KScVCl₆ (P3̄1c)
functional: r2SCAN+U+rVV10 shifted to the HSE06 gap
index of refraction at 589 nm for light polarized perpendicular to the c-axis: 1.77
n_c(589 nm): 1.73

Sr₃SnS₄ (Pmm2)
functional: r2SCAN+rVV10 shifted to the HSE06 gap
refractive index n along [100] at λ = 589 nm: 2.95
index of refraction along b at a wavelength of 589 nm: 2.61
n_c(589 nm): 2.73

Y₃NTe₃ (P2₁/c)
functional: r2SCAN+rVV10 shifted to the HSE06 gap
index of refraction along b at a wavelength of 589 nm: 3.13
index of refraction at 589 nm for light polarized 3° from the c-axis: 3.35
refractive index at 589 nm nearly normal to the bc plane: 3.56

Li₂FeI₄ (P4̄2m)
functional: r2SCAN+U+rVV10 shifted to the HSE06 gap
index of refraction at 589 nm for light polarized perpendicular to the c-axis: 1.97
n_c(589 nm): 1.95

Rb₄CoSi₂O₇ (P1̄)
functional: r2SCAN+U shifted to the HSE06 gap
index of refraction at 589 nm for light polarized 10° from the c-axis: 1.59
589 nm refractive index along an indicatrix axis inclined at 13° to a: 1.60
refractive index at 589 nm for light polarized at 49° to b: 1.64

Ag₂PbPuCl₈ (P1̄)
functional: r2SCAN+rVV10 shifted to the HSE06 gap
refractive index at 589 nm for light polarized at 40° to b: 2.00
589 nm refractive index along an indicatrix axis inclined at 43° to a: 1.59
index of refraction at 589 nm for light polarized 48° from the c-axis: 1.71

LuCo(CO₃)₂ (R3̄)
functional: r2SCAN+U shifted to the HSE06 gap
index of refraction at 589 nm for light polarized perpendicular to the c-axis: 2.02
n_c(589 nm): 1.78

K2RuBr2Cl4 (Fmmm)
functional: r2SCAN+rVV10 shifted to the HSE06 gap
refractive index n along [100] at λ = 589 nm: 2.31
index of refraction along b at a wavelength of 589 nm: 2.03
n_c(589 nm): 2.26